Calculated properties

Within r2SCAN, NiZr(BO3)2 (R-3) (temperature: 300) is found to have a share of the heat-carrying phonons' scattering that is by four-phonon collisions at 300 K by the Boltzmann equation in r2SCAN of 3.4 %, a free path beyond which half of the heat is carried at 300 K by the Boltzmann equation in r2SCAN of 38.1 nm and a ratio of the lattice thermal conductivity to the linear expansion at 300 K in r2SCAN of 1.59 MW/m.

full-Heusler Ru<sub>2</sub>SnZr (temperature: 300) was studied in r2SCAN, where its share of the heat-carrying phonons' scattering that is by four-phonon collisions at 300 K by the Boltzmann equation in r2SCAN equals 8.7 %, its free path beyond which half of the heat is carried at 300 K by the Boltzmann equation in r2SCAN equals 36.6 nm and its rise in the lattice thermal conductivity in r2SCAN at 300 K with one isotope of each element equals 37.9 %.